formula; symmetry; system; method; calculated band gap [eV]
La2Pd2Tl; P4/mbm; at 4.5 GPa; HSE; 0.00
MoGeSi; P4/nmm, No. 129; -; HISS; 0.00